Computed values

## NiWO4 (P2/c), +2% biaxial strain in the (010) plane
PBEsol results
net spin moment: 0.33 Bohr magnetons per atom

## Ga$_{2}$Sc$_{6}$C (Fm-3m, no. 225)
r2SCAN results
net spin moment: 0.12 Bohr magnetons per atom

## In2VO5 (Cmcm)
r2SCAN results
net spin moment: 0.12 Bohr magnetons per atom

## Al$_{2}$NiCo$_{5}$ (Amm2, no. 38)
N12 results
net spin moment: 0.75 Bohr magnetons per atom

## Au$_{5}$Mn (P-62m, no. 189), pressure: 9 GPa
LDA results
net spin moment: 0.69 Bohr magnetons per atom

## Cr$_{2}$GaSe$_{4}$ (Fd-3m, no. 227)
r2SCAN results
net spin moment: 0.97 Bohr magnetons per atom

## AgCrO4 (P-1)
r2SCANh results
net spin moment: 0.00 Bohr magnetons per atom

## Al$_{3}$CuGd (I4mm, no. 107)
r2SCAN results
remark: the magnetic order is undecided
net spin moment: 1.42 Bohr magnetons per atom

## InKO$_{2}$ (R-3m, no. 166)
r2SCAN+rVV10 results
net spin moment: 0.00 Bohr magnetons per atom

## Au$_{4}$Cr (C2/m, no. 12), +4.5% (001) biaxial strain, out-of-plane dimension fixed
vdW-DF-C09 results
net spin moment: 0.00 Bohr magnetons per atom

## NiVNb$_{6}$ (I4/mmm, no. 139)
r2SCAN results
net spin moment: 0.00 Bohr magnetons per atom

## AuCu3-type Pt$_{3}$Tm
vdW-DF-cx results
remark: 4f moments left out
net spin moment: 0.00 Bohr magnetons per atom